DFT results

When Cl₆PuRbSr (space group P-31c, no. 163) is calculated with r2SCAN+U, the energy above hull is 41 meV/atom and the density is 3.20 g/cm³.
We ran r²SCAN on Er3Ga5O12 (space group Ia-3d) and found that its electron effective mass is 0.34 electron masses.
We ran r2SCAN+rVV10 on KNa2Tl3Br6 (space group C2/m) and found that its electrons per atom (filled shells, K 3p) is 6.0, its band centre from the valence band top (filled shells, K 3p) is -12.34 eV, its electrons per atom (filled shells, Tl 6s) is 1.9, its band centre from the valence band top (filled shells, Tl 6s) is -3.59 eV, its electrons per atom (filled shells, Tl 6p) is 0.8 and its electrons per atom (filled shells, Br 4p) is 5.6.
When Ag2ZnPtO4 (space group P2/c) (no spin) is calculated with r²SCAN, the formation energy is -0.78 eV per atom.
When AlCa₆Zn (space group I4/mmm, no. 139) is calculated with r²SCAN, the unscreened plasma energy of free electrons is 3.43 eV, the least unscreened plasma energy over polarisations is 2.97 eV, the lowest plasmon is 9.57 eV, the plasmonic quality −ε1/ε2 at 633 nm is 1.8, the sunlight absorbed by an opaque piece is 30 % and the daylight through a 10 nm film is 60 %.
We ran optB86b-vdW on PtTa (space group Pmma, no. 51) and found that its mean Fermi velocity is 3.873 10⁵ m/s.
When C₆HfNb₅ (space group C2/m, no. 12) is calculated with r²SCAN, the elastic constant (C11) is 570 GPa, the elastic constant (C12) is 153 GPa, the elastic constant (C13) is 179 GPa, the elastic constant (C22) is 574 GPa, the elastic constant (C23) is 178 GPa and the elastic constant (C33) is 547 GPa.
When AuO (space group C2/c) is calculated with r²SCAN, the vibrational free energy (50 K) is 56 meV/atom, the vibrational free energy (100 K) is 52 meV/atom, the vibrational free energy (200 K) is 37 meV/atom, the vibrational free energy (298 K) is 13 meV/atom, the vibrational free energy (600 K) is -97 meV/atom and the vibrational free energy (1000 K) is -299 meV/atom.